Computed values

crystal  space group  theory  result
ZnHfN2  Pna21  r2SCAN+rVV10  electron effective mass for density of states calculations 0.49 m₀; density of states effective mass of holes m_dh 6.91 m₀; minimum CB to CB+1 separation ΔE_min around the CBM 0.33 eV; electron effective mass in the lightest direction 0.46 m₀; maximum directional electron effective mass 0.53 m₀; energy of the lowest opposite-spin conduction state above the conduction band minimum 0.00 eV
TlBaSnTaO₆  F-43m  a calculation of effective masses (r2SCAN on HSE06's structure, without spin-orbit coupling)  electron effective mass for density of states calculations 0.78 m₀; density of states effective mass of holes m_dh 7.26 m₀; mean hole effective mass m_h* 1.15 m₀; minimum CB to CB+1 separation ΔE_min around the CBM 0.70 eV; electron effective mass in the lightest direction 0.38 m₀; maximum directional electron effective mass 0.38 m₀
Ag₂ZnSiO₄  C222₁  r2SCAN meta-GGA  electron effective mass for density of states calculations 0.39 m₀; density of states effective mass of holes m_dh 8.92 m₀; minimum CB to CB+1 separation ΔE_min around the CBM 3.04 eV; electron effective mass in the lightest direction 0.30 m₀; maximum directional electron effective mass 0.47 m₀; energy of the lowest opposite-spin conduction state above the conduction band minimum 0.00 eV